Computed values

Formula & Space group & System & Functional & Remark & Result \\
\hline
rhombohedral Rh₃Co₄ & #166 & (112̄0) surface, 3.9 Å thick film & PBEsol+DMFT & - & largest persistent d-electron local moment in the paramagnet 1.462 Bohr magnetons; maximum instantaneous local moment of a d shell 1.869 Bohr magnetons; quasiparticle mass renormalisation 3.174 \\
rhombohedral MgZnBi₄Se₈ & #160 & - & r2SCAN50 & - & calculated VBM–CBM gap 3.00 eV \\
1L-WS₂ contacted by Pd(110) & - & - & r2SCAN+rVV10 with HSE06 band edges & this method failed a lab check: a barrier's change between two contacts, against spectra & ΦBn 1.04 eV; ΦBp 1.03 eV \\
zinc-blende BP & #216 & phosphorus interstitial (Pᵢ) & r2SCAN with HSE06 band edges & - & ZPL for capture of a valence-band hole (initial charge state -1) 1.24 eV; photoluminescence linewidth at 300 K for recombination of a valence-band hole with the defect in charge state -1 0.36 eV \\
orthorhombic ZrWMo & #74 & - & r²SCAN & - & bulk modulus B 210 GPa \\
monoclinic Cu₃NiO₆ & #11 & - & r2SCAN+U & the magnetic order is undecided & largest atom-resolved magnetic moment 0.23 Bohr magnetons; μ0M 0.00 T; absolute DOS spin polarization at EF 0.00 %; FM stabilisation energy against the most favourable competing order 0.0 meV per magnetic atom \\
As₀.₃₆Se₀.₆₄ glass & - & - & r2SCAN+rVV10 & a learned potential made the glass & harmonic lattice specific heat CV at 500 K 0.316 J/(g K); harmonic lattice specific heat CV at 600 K 0.318 J/(g K) \\
As₀.₀₅Sb₀.₂₅Te₀.₄₅S₀.₂₅ glass & - & - & r2SCAN+rVV10 & a learned potential made the glass & ρ 5.17 g cm⁻³ \\
tetragonal MoFe₄Al₃ & #123 & - & r²SCAN & The state that began with all its spins parallel has lost its moments, and lies 65 meV per spin above this order in r2SCAN, which is far less than parallel spins do in the model. So its spins don't follow the model, and none of these values can be relied on & mean combined spin moment of each Fe atom and the polarization it induces 1.92 Bohr magnetons \\
MgTiPt2 & P4/mmm & - & r²SCAN & - & bulk modulus B 162 GPa \\
PbHgS2 & Pmn21 & at 1 GPa & GGA-PBEsol & - & lowest ω_opt(Γ) (< 0 if imaginary) 11.68 cm^-1 \\
cubic SrZrO₃(100)/tetragonal BaTiO₃(100) & - & - & r2SCAN+rVV10 & - & W_sep 3.17 J/m²; shortest distance across the interface 1.91 Å; interfacial dipole energy -2.47 eV \\
Sc3Mg2Tc & Cmmm & - & r²SCAN & - & bulk modulus B 63 GPa \\
orthorhombic LaCoIn₂ & #63 & - & r²SCAN & - & elastic constant C44 47.8 GPa; elastic constant C55 56.2 GPa; elastic constant C66 25.6 GPa \\
cubic LiF(100)/hexagonal WSe₂(0001) & - & - & r2SCAN+rVV10 with HSE06 band edges & - & VBO (LiF − WSe₂) -4.30 eV; CBO (LiF − WSe₂) 6.14 eV \\
cubic NbNiCo₄ & #216 & - & HSEsol & - & calculated VBM–CBM gap 0.00 eV \\